Sr2InVO6 (space group Fm-3m) / r2SCAN+SOC / valence split off energy: 0.018 eV / valence spin splitting: 0.00 meV / valence spin splitting coefficient α: 0.00 eV Å / conduction spin splitting: 0.00 meV / conduction spin splitting coefficient α: 0.00 eV Å